DFT results

Formula, Symmetry, Case, observed, Method, Remark, Result
monoclinic BaY2Ge3O10, P2_1/m, for T = 600 K, -, r2SCAN, -, lattice thermal conductivity within one 100 nm grain (a) 1.6 W/(m K); lattice thermal conductivity within one 100 nm grain (b) 1.5 W/(m K); lattice thermal conductivity within one 100 nm grain (c) 1.6 W/(m K)
orthorhombic Sc3BO6, Cmc2_1, for T = 300 K, -, r2SCAN, -, median free path (heat carriers) 27 nm; median speed (heat carriers) 4.3 km/s; median lifetime (heat carriers) 4.9 ps
orthorhombic Ta3NiB3 (tantalum nickel boride), Cmcm, -, -, r2SCAN, -, bulk modulus 293 GPa
NbFeSb(110) (F-43m)/ZrCoBi(110) (F-43m), -, -, -, r2SCAN+rVV10, -, work of separation 4.12 J/m²; shortest distance across 2.54 Å; interface dipole 0.337 eV
orthorhombic Rb3AsSe4, Pnma, (111) face, -, r2SCAN, -, surface energy 0.2 J/m2
orthorhombic ZrMoGe (zirconium molybdenum germanide), Pnma, "(010) face, 3.5 Å thin film", -, r2SCAN, -, work function 3.8 eV
tetragonal Ti5InSb2 (titanium indium antimonide), I4/mcm, -, -, r2SCAN, -, mean Bader charge (Ti) 0.94 e; mean Bader charge (In) -1.27 e; mean Bader charge (Sb) -1.72 e
"AlHfSiOxNy glass (Al:Hf:Si = 70:18:12, O:N = 50:50)", -, -, -, r2SCAN+rVV10, a learned potential made the glass, Cahill-Pohl minimum thermal conductivity at 300 K 1.3 W/(m K); Cahill-Pohl minimum thermal conductivity at high temperature 1.7 W/(m K); longitudinal speed of sound 7.11 km/s; transverse speed of sound 3.98 km/s
triclinic Ge4As3PSe4, P1, -, -, r2SCAN+D3(BJ), -, volume 25 Å³/atom
rhombohedral Na4Np3PuS8 (sodium neptunium plutonium sulfide), R-3m, -, -, r2SCAN shifted to the HSE06 gap, -, refractive index at long wavelengths 2.56; electronic permittivity 6.54; refractive index at 589 nm 2.59; birefringence at long wavelengths 0.551; birefringence at 589 nm 0.619; onset of direct absorption at 1 per μm 1.41 eV
monoclinic tetralithium diphosphate (Li4P2O7), C2/c, -, -, r2SCAN shifted to the HSE06 gap, -, refractive index at 589 nm (at 47° from c) 1.52; refractive index at 589 nm (along b) 1.53; refractive index at 589 nm (at 33° from a) 1.53
trigonal lanthanum oxytelluride (La2O2Te), P-3m1, -, -, PBEsol, -, energy of formation -2.9 eV/atom
AgAsS2, R-3, (10-11) surface, -, r2SCAN+rVV10, -, surface ionization energy 5.3 eV
tetragonal VRhPdCu intermetallic, P4mm, -, -, r2SCAN, -, mean spins with what they induce (V) 0.97 μB
monoclinic Fe2SnCl8 (iron tin chloride), C2/m, -, -, r2SCAN+U+rVV10 shifted to the HSE06 gap, -, calculated onset above band gap 0.00 eV; onset of direct absorption at 10 per μm 2.54 eV; direct absorption at 589 nm 0.00 per μm; efficiency of an ideal solar cell 0.5 μm thick by direct absorption 12.9 %
hexagonal chromium disilicide, -, -, formation enthalpy = -80 kJ/mol (298 K), r2SCANh, -, energy of formation -0.1 eV/atom